Simulation summary

At the r²SCAN level, AuRhV3 (#107) shows an E above hull of 96 meV/atom, a cohesive energy (E_coh) of 4.79 eV per atom, a density of states at the Fermi energy of 0.83 per eV per atom, a γ_band of 9.80 mJ/(mol K²), a mass per unit volume of 10.55 g/cm^3 and a DFT+SOC formation energy of -0.228 eV per atom. At the r²SCAN level, Zn2Sm (#74) shows a density of states at the Fermi energy of 0.77 per eV per atom, a γ_band of 5.43 mJ/(mol K²) and a mass per unit volume of 7.59 g/cm^3. According to r²SCAN, InAgLa2 (#25) has an E above hull of 33 meV/atom, a cohesive energy (E_coh) of 3.72 eV per atom, a density of states at the Fermi energy of 1.00 per eV per atom, a γ_band of 9.48 mJ/(mol K²) and a mass per unit volume of 7.26 g/cm^3. At the r²SCAN level, SnCuPd4Sc2 (#166) shows an E above hull of 54 meV/atom, a cohesive energy (E_coh) of 4.70 eV per atom, a density of states at the Fermi energy of 0.42 per eV per atom, a γ_band of 7.84 mJ/(mol K²), a mass per unit volume of 8.83 g/cm^3 and a DFT+SOC formation energy of -0.749 eV per atom.